With DFT (r2SCAN), we obtain for Ba3MoNb2O9 (space group No. 164) a mean-field ordering temperature of 414 K, a T_CW of 414 K and an energy width of the spin-wave spectrum of 159 meV. Calculations on YIn (space group Cmcm) with DFT (r2SCAN) yield a mean-field ordering temperature of 45 K, a T_CW of 45 K and an energy width of the spin-wave spectrum of 143 meV.